Simulation summary

At the r2SCAN+U level, ZrFeF<sub>6</sub> (Immm) shows a volume of the conventional unit cell of 271.2 Å³, a number of formula units Z of 2 and a volume per atom of 16.95 Å³. According to DFT-r2SCAN, VNb<sub>2</sub>Ta<sub>3</sub> (C2/m) has a unit cell volume (24 atoms) of 419.0 Å³ and a volume per atom of 17.46 Å³. According to DFT-r2SCAN, SnInCu<sub>2</sub>Pd<sub>4</sub> (Cmmm) has a unit cell volume (Z = 2) of 244.3 Å³. At the GFN1-xTB (tight binding) level, rock-salt silver monobromide (Fm-3m) shows a volume of the conventional unit cell of 201.1 Å³ and a number of atoms in the cell of 8. According to vdW-DF-cx, InSiTe3 (P-31m) has a conventional cell volume of 306.5 Å³ and a number of formula units Z of 2. According to DFT-PBE, Ag<sub>4</sub>SrSb<sub>2</sub> (R-3m) has a unit-cell volume (hexagonal axes, Z = 3) of 502.3 Å³. According to DFT-PBEsol, α-BiLi has a unit cell volume of 45.97 Å³ and a number of atoms in the cell of 2. At the SevenNet-0 (machine-learned potential) level, Zn<sub>2</sub>BaGeSi (I4mm) shows a conventional cell volume of 217.2 Å³, a number of atoms in the cell of 10 and a volume per atom of 21.72 Å³. At the DFT-HSE06 level, AgLi<sub>3</sub>H<sub>4</sub>Se<sub>4</sub> (P2) shows a unit cell volume of 227.8 Å³ and a number of atoms in the cell of 12. According to PET-OMat-S (machine-learned potential), CoNb (Pnma) has a unit cell volume of 116.1 Å³ and a number of formula units Z of 4. At the r2SCAN+rVV10 level, ZnFeSb<sub>6</sub> (C2/m) shows a volume of the conventional unit cell of 817.6 Å³ and a number of atoms in the cell of 32. According to DFT-PBEsol, Cu<sub>4</sub>Pd<sub>4</sub>La<sub>3</sub> (Immm) has a unit cell volume (Z = 2) of 414.2 Å³. At the MS0 level, chalcopyrite zinc silicon nitride shows a conventional cell volume (Z = 4) of 164.1 Å³. At the DFT-r2SCAN level, PtSrSe<sub>2</sub> (Cmcm) shows a unit cell volume (Z = 4) of 422.6 Å³ and a volume per atom of 26.41 Å³. According to DFT-PBEsol, Cr<sub>7</sub>Ge (I4/mmm) (remark: doubtful) has a cell volume (16 atoms) of 184.4 Å³. At the DFT-r2SCAN level, Ni<sub>4</sub>WMoSi<sub>6</sub> (Pm) shows a unit cell volume of 153.6 Å³ and a number of formula units Z of 1.